{"compound": "Cd₂TeSe", "space_group": "P4̄m2", "method": "PET-OMAD-S (machine-learned potential)", "unit-cell volume [Å³]": 124.4, "number of formula units Z": 1}
{"compound": "NbBe₂H₉", "space_group": "P1", "method": "r2SCAN", "unit-cell volume (12 atoms) [Å³]": 98.16, "volume per atom [Å³]": 8.180}
{"compound": "W", "space_group": "Im-3m", "method": "vdW-DF2", "unit-cell volume (2 atoms) [Å³]": 34.14, "volume per atom [Å³]": 17.07}
{"compound": "YScV₂O₈", "space_group": "I4̄", "method": "PBEsol", "unit-cell volume [Å³]": 263.4, "number of atoms in the cell": 24, "volume per atom [Å³]": 10.97}
{"compound": "LaCo₃Cu₂", "space_group": "P6/mmm", "method": "r2SCAN", "unit-cell volume [Å³]": 89.68, "number of atoms in the cell": 6}
{"compound": "In₆N₅P", "space_group": "Cm", "method": "GFN1-xTB (tight binding)", "unit-cell volume [Å³]": 452.9, "number of atoms in the cell": 24}
{"compound": "Hf₄MgN₂Te", "space_group": "P6̄m2", "method": "MS0", "unit-cell volume [Å³]": 134.8, "number of atoms in the cell": 8}
{"compound": "LiFe₂O₃", "space_group": "Cc", "method": "r²SCAN+U", "unit-cell volume (24 atoms) [Å³]": 262.6, "volume per atom [Å³]": 10.94}
{"compound": "PbSb₂S₂Te₂", "space_group": "R3m", "method": "rev-vdW-DF2", "unit-cell volume (hexagonal axes) [Å³]": 588.8, "number of formula units Z": 3}
{"compound": "PtPdGe2", "space_group": "Pmn21", "method": "MACE-MPA-0 (machine-learned potential)", "unit-cell volume [Å³]": 133.1, "number of formula units Z": 2}
{"compound": "AsOCl", "space_group": "P2₁/c", "method": "r²SCAN+D4", "unit-cell volume [Å³]": 266.9, "number of formula units Z": 4, "volume per atom [Å³]": 22.24}
{"compound": "Ba3CaSe4", "space_group": "Cmmm", "method": "PET-MAD-S 1.6 (machine-learned potential)", "unit-cell volume [Å³]": 542.4, "number of formula units Z": 2}
{"compound": "Mn₂OIBr", "space_group": "I4mm", "method": "r2SCAN", "unit-cell volume [Å³]": 240.3, "number of formula units Z": 2}
{"compound": "BeSiP", "space_group": "R3̄m", "method": "r2SCAN", "unit-cell volume (hexagonal axes) [Å³]": 299.2, "number of atoms in the cell": 18}
{"compound": "Mg₂HgZn₂Se₅", "space_group": "I4̄m2", "method": "r²SCAN+rVV10", "unit-cell volume [Å³]": 501.6, "number of formula units Z": 2}
{"compound": "ScHf4Zn5", "space_group": "P4/mmm", "method": "PET-OMat-S (machine-learned potential)", "unit-cell volume (Z = 1) [Å³]": 181.3}